When monoclinic RuTa4Te4 (space group C2/c) is calculated with DFT-r2SCAN, the calculated bandgap is 0.00 eV. When an arsenic-for-antimony substitution in half-Heusler TiCoSb (in the growth environment that most promotes this defect) is calculated with r2SCAN with HSE06 band edges, the formation energy in the 0 charge state with the Fermi level at the valence band maximum is 0.22 eV. When monoclinic In2SeS (space group Cc) is calculated with a fit to the RPA's screening (on r2SCAN's bands), the inverse screening length is 1.20 Å⁻¹. We ran DFT-r2SCAN on Zr2Mo (space group Cmcm) and found that its L* value is 78, its color coordinate a* is 0.00, its b* (CIELAB color) is 1 and its metric chroma C*_ab is 1.